We ran PBE on Fe$_2$SnPb (space group P-6m2) (remark: another spin order may be lower) and found that its total spin moment per formula unit is 3.81 μB.
When Al3O3(BO3) (space group P63/m) is calculated with HSE06, the magnetic moment is 0.00 μB/formula unit.
When Ca3Rh4Sn4 (space group I-43m) is calculated with r2SCAN, the magnetic moment is 0.00 μB per formula unit.
We ran PBE on TiFeCoPt (space group P4mm) (remark: another spin order may be lower) and found that its net moment is 3.38 μB per formula unit.
When NbMoCo$_{10}$ (space group R-3) is calculated with r2SCAN (remark: another spin order may be lower), the magnetic moment per formula unit is 13.30 μB.
We ran r2SCAN on V$_2$AuGe (space group P1) and found that its net magnetic moment is 0.01 μB/formula unit.
We ran r2SCAN on Co3Al4 (space group I4/mmm) (remark: another spin order may be lower) and found that its total magnetic moment is 3.63 μB/formula unit.
We ran r2SCAN+rVV10 on CeCo3B2 (space group P6/mmm, #191) and found that its net magnetic moment is 0.00 μB per formula unit.
When Ru$_3$Si (space group P4/mmm) is calculated with r2SCAN, the magnetic moment is 0.00 μB/formula unit.
When LaNbSiO (space group P4/nmm) is calculated with r2SCAN, the magnetic moment per formula unit is 0.00 μB.
When Mn$_2$Rh$_3$Au$_3$ (space group P-4m2) is calculated with LDA (VWN) (remark: another spin order may be lower), the net moment per formula unit is 7.44 μB.
When Cs$_2$PbSi (space group I4$_1$/a) is calculated with r2SCAN, the total magnetic moment is 0.00 μB per formula unit.
We ran LDA on NbCo$_2$Al (space group P4/mmm) and found that its magnetic moment is 0.00 μB per formula unit.
We ran PBE on Na$_2$AlCrO$_4$ (space group Pmc2$_1$) and found that its total magnetic moment is 0.00 μB/formula unit.
We ran r2SCAN+rVV10 on 2H-tantalum diselenide (space group P6$_3$/mmc) and found that its net magnetic moment per formula unit is 0.00 μB.
When Cu4CrSe4 (space group I-42m) is calculated with r2SCAN, the net magnetic moment is 2.00 μB/formula unit.